First-principles data

Formula & Space group & Case & Functional & Remark & Result \\
\hline
AuC₂Sc₄Si & P6̄m2, hexagonal & - & r²SCAN & - & reflectance (450 nm) 57 %; reflectance (550 nm) 55 %; reflectance (633 nm) 55 %; reflectance (650 nm) 54 % \\
Cu3AsSe3S & Cm & - & r2SCAN+SOC & The undoped crystal's own electrons and holes change the coefficient by 10 μV/K or more up to 10²¹ per cm³ at 300 K, up to 10²¹ at 600 K and up to 10²¹ at 900 K, and the second set's often at heavier doping and lower temperature too. Those values hang on the overlap, and on giving electrons and holes the same relaxation time. r2SCAN can close a real gap. HSE06 gives these bands no gap & undoped conductivity over relaxation time (third, 300 K) 40 ×10¹⁸ per Ω m s; undoped conductivity over relaxation time (third, 600 K) 42 ×10¹⁸ per Ω m s; undoped conductivity over relaxation time (third, 900 K) 45 ×10¹⁸ per Ω m s \\
indium bismuth oxide (InBiO₄) & C2/c, monoclinic & - & GGA-PBEsol & - & bulk modulus 128 GPa \\
MoVTe4 & Cm & sheet, 3 layers & vdW-DF2 & doubtful & work function 4.86 eV \\